Laboratory data

According to lab measurements, CeRuSiH (polycrystal, tetragonal) has a Sommerfeld coefficient of 26 mJ/(mol K²).
In the laboratory, C (graphite) shows a Sommerfeld coefficient of 0.014 mJ/(mol K²).
In the laboratory, UAuPt4 shows a Sommerfeld coefficient of 720 mJ/(mol K²).
According to lab measurements, Nb0.85Mo0.15 (bcc) has a Sommerfeld coefficient of 6.3 mJ/(mol K²).
According to lab measurements, NbC0.83 has a Sommerfeld coefficient of 2.14 mJ/(mol K²).
According to lab measurements, V3Ga has a Sommerfeld coefficient of 96.8 mJ/(mol K²).
According to lab measurements, La has a Sommerfeld coefficient of 9.5 mJ/(mol K²).
In the laboratory, CeNi2Ge2 shows a Sommerfeld coefficient of 400 mJ/(mol K²).
In the laboratory, Re (P63/mmc, hcp) shows a Sommerfeld coefficient of 2.3 mJ/(mol K²).
In the laboratory, UPt3 (polycrystal, normal-state fit including T^2 ln T term) shows a Sommerfeld coefficient of 424 mJ/(mol K²).
According to lab measurements, Mo (natural isotopic composition) has a Sommerfeld coefficient of 1.83 mJ/(mol K²).
According to lab measurements, MoC0.54 (α, orthorhombic) has a Sommerfeld coefficient of 3.4 mJ/(mol K²).